Simulation summary

| Crystal | Space group | System | Method | Remark | Result |
|---|---|---|---|---|---|
| Ba₄F₄Ga₂MnS₆ | Cmce, #64 | - | r2SCAN | - | rms displacement u_rms of Ba along [100] at T = 298 K 0.098 Å; root-mean-square displacement of barium atoms along b at 298 K 0.094 Å; r.m.s. amplitude of thermal vibration of Ba along the c-axis at T = 298 K 0.101 Å; rms displacement u_rms of Mn along [100] at T = 298 K 0.124 Å; root-mean-square displacement of manganese atoms along b at 298 K 0.115 Å; r.m.s. amplitude of thermal vibration of Mn along the c-axis at T = 298 K 0.107 Å |
| C₄H₂Cl₂N₄O₂ | C2/c, #15 | - | r2SCAN with spin–orbit coupling | - | valence-band spin splitting 0.00 meV; spin-splitting parameter α of the valence band 0.00 eV Å; magnitude of the conduction-band spin splitting 0.00 meV; CB spin-splitting coefficient α 0.00 eV Å |
| Mg3Pt2Ag | Cmmm | - | r2SCAN | - | density of states at the Fermi level 0.27 per eV per atom |
| InTi₄Zr | Cmmm, #65 | - | r2SCAN | - | interband contribution to ε_2 at 3 eV 14; interband contribution to ε_2 at 5 eV 6.8 |
| C₁₁H₁₃NO₄ | P-1, #2 | - | r2SCAN+rVV10 | - | hole effective mass along a direction 8° from [101] 2.6 mₑ; effective mass of holes at 24° to the a-axis 5.8 mₑ; effective mass of holes at 9° to the ac-plane normal 23 mₑ |
| F₂O₃Te₂ | P-1, #2 | - | r2SCAN+rVV10 | - | m*_e (∥ layers) 0.95 mₑ; conduction-band density-of-states effective mass 1.5 mₑ; effective conduction band density of states (300 K) 4.6e+19 cm⁻³; energy separation to the next conduction band 0.38 eV; hole mass 1.8 mₑ; in-plane hole effective mass 1.6 mₑ |
| CuTe₄Y₅ | I4/m, #87 | - | r2SCAN+rVV10 | - | V_zz at the Cu nucleus -5.75 ×10²¹ V/m²; asymmetry parameter of the electric field gradient at Cu 0.00; modulus of the copper nuclear quadrupole coupling e²Qq/h 30.6 MHz; max. NQR freq. (Cu) 15.3 MHz; V_zz at the Te nucleus 5.53 ×10²¹ V/m²; asymmetry parameter of the electric field gradient at Te 0.63 |
| CdMg₅O₆ | C2/m, #12 | native oxygen interstitial (Oᵢ) | r2SCAN with HSE06 band edges | further charges may be stable | ZPL (h⁺ capture at q = -1) 3.37 eV; relaxation energy for hole capture in charge state -1 2.28 eV; average phonon energy for hole capture in charge state -1 44 meV; lower bound on the Huang–Rhys factor S for hole capture in charge state -1 52.0; classical activation barrier to radiationless hole capture at a centre of charge -1 0.13 eV; vertical emission energy for radiative hole capture by the -1 state 1.09 eV |
| AsBa₂Te₄ | P2₁/m, #11 | - | r2SCAN+rVV10 | - | elastic tensor component C44 16.0 GPa; elastic tensor component C55 16.9 GPa; elastic tensor component C66 8.5 GPa; elastic tensor component C25 3.4 GPa; elastic tensor component C35 8.8 GPa |
| Cl₆IrZn | C2, #5 | - | r2SCAN+rVV10 | - | density of states at the Fermi level 0.59 per eV per atom |
| Al₂O₄Zn spinel | - | rhodium-on-aluminum substitution (Rh(Al)), 1 out of 8 | r2SCAN | - | ΔE_sub 6.11 eV |
| Cl₄PdRbTl | Pmmm, #47 | - | r2SCAN+rVV10 | - | E above hull 12 meV/atom; cohesive energy of the solid 3.18 eV/atom; calculated density 4.18 g cm⁻³; spin-orbit-corrected formation energy per atom -1.314 eV/atom |
| Nb3Pd2Pt5Au2 | Cm | - | r2SCAN | - | calculated density 16.11 g cm⁻³; cohesive energy of the solid 5.77 eV/atom; DOS at the Fermi level 0.532 per eV per atom |
| MgO₃Zn₂ | Immm, #71 | holes | r2SCAN with spin–orbit coupling | - | thermopower at 300 K for a doping level of 1e+18 cm⁻³ 680 uV/K; thermopower at 300 K for a doping level of 1e+19 cm⁻³ 482 uV/K; thermopower at 300 K for a doping level of 1e+20 cm⁻³ 291 uV/K; thermopower at 300 K for a doping level of 1e+21 cm⁻³ 143 uV/K |
| Ta4Nb4Tc | I4/mmm | - | r2SCAN | - | unscreened intraband plasma energy 6.07 eV; lowest principal unscreened plasma frequency 5.19 eV; lowest bulk plasmon energy 14.12 eV; solar-weighted absorptance of an optically thick sample 34 %; T_lum (film thickness 10 nm) 21 %; hyperbolic window width 0.00 eV |
| AlCoNiSi₂ | Pm, #6 | - | r2SCAN | - | formation energy per atom -0.48 eV/atom |